GGA-PBE run on MgZnTe2 [Cmmm] finished: volume of the conventional unit cell = 536.3 Å³, number of atoms in the cell = 16
GGA-PBE run on TiSnSe₄ [Imma] finished: volume of the conventional unit cell (24 atoms) = 628.4 Å³, volume per atom = 26.18 Å³
r²SCAN run on Pt6Cu5Ge [Cmmm] finished: volume of the conventional unit cell = 327.1 Å³, number of formula units Z = 2, volume per atom = 13.63 Å³
r²SCAN run on CsRbPtCd [F-43m] finished: volume of the conventional unit cell = 574.9 Å³, number of atoms in the cell = 16
r²SCAN run on Ti5Rh4Zn [P4/mmm] finished: volume of the conventional unit cell = 148.4 Å³, number of formula units Z = 1
PET-OMat-S (machine-learned potential) run on BaCN2 [R-3m] finished: volume of the conventional unit cell (hexagonal axes) = 252.8 Å³, number of formula units Z = 3, volume per atom = 21.06 Å³
r²SCAN+rVV10 run on RbCaIBr2 [P4mm] finished: volume of the conventional unit cell (Z = 1) = 196.8 Å³
LDA run on ordered InTe₀.₅Se₀.₅ [P6̄m2] finished: volume of the conventional unit cell = 245.3 Å³, number of atoms in the cell = 8
GGA-PBEsol run on hexagonal Lu₂O₃ finished: volume of the conventional unit cell = 62.87 Å³, number of formula units Z = 1, volume per atom = 12.57 Å³
r²SCAN+rVV10 run on K2La2US6 [C2/m] finished: volume of the conventional unit cell = 668.6 Å³, number of atoms in the cell = 22
SevenNet-l3i5 (machine-learned potential) run on ordered Hf₀.₅Zr₀.₅O₂ [Pc] finished: volume of the conventional unit cell (12 atoms) = 143.6 Å³, volume per atom = 11.97 Å³
r²SCAN+rVV10 run on YScNi4Ga2 [P-6m2] finished: volume of the conventional unit cell (8 atoms) = 120.6 Å³, volume per atom = 15.07 Å³